First-principles data

- zirconium tungsten germanide ZrWGe (Pnma): r2SCAN meta-GGA unscreened free-carrier plasma energy ħω_p 3.27 eV, lowest unscreened intraband plasma energy over electric-field directions 2.81 eV, lowest bulk plasmon energy 19.86 eV, solar absorptance of an opaque sample 45 %, visible transmittance T_vis at a film thickness of 10 nm 22 %, spectral width of the hyperbolic regime 0.00 eV
- cesium yttrium zinc telluride CsYZnTe3 (Cmcm), at T = 300 K: r²SCAN+rVV10 frequency below which phonons contribute 50% of κL in 100 nm grains 43 1/cm, frequency below which phonons contribute 90% of κL in 100 nm grains 135 1/cm
- HfPt5P (P4/mmm): r2SCAN meta-GGA ε1 at 633 nm 11, imaginary part of the relative permittivity at 633 nm 26
- ordered Mn3In0.5Ga0.5C (Fm-3m): PET-OMat-S (machine-learned potential) lowest zone-center optical phonon frequency (negative if imaginary) 125.0 1/cm
- barium bismuth oxide Ba5Bi2O2 (P4/mmm): r²SCAN+rVV10 phonon free energy Fph(50 K) 19 meV atom⁻¹, phonon free energy Fph(100 K) 10 meV atom⁻¹, phonon free energy Fph(200 K) -21 meV atom⁻¹, phonon free energy Fph(298 K) -64 meV atom⁻¹, phonon free energy Fph(600 K) -240 meV atom⁻¹, phonon free energy Fph(1000 K) -532 meV atom⁻¹
- D022 TaAl3 (I4/mmm): rSCAN D(E) averaged from about 0.4 eV below to about 0.4 eV above EF 0.164 states/eV per atom
- scandium platinum phosphide ScPtP (Pnma): r2SCAN meta-GGA ratio of absorption cross-section to particle volume for a small sphere suspended in water at wavelengths of 400 to 700 nm 10 μm²/μm³, ratio of absorption cross-section to particle volume for a small sphere suspended in water at wavelengths of 700 to 1350 nm 2.9 μm²/μm³
- C10H20F2N2O2Si2 (P21/c): r²SCAN with spin–orbit coupling VB spin splitting 0.00 meV, k-linear spin-splitting coefficient of the valence band 0.00 eV Å, conduction-band spin splitting 0.00 meV, k-linear conduction-band spin-splitting coefficient 0.00 eV Å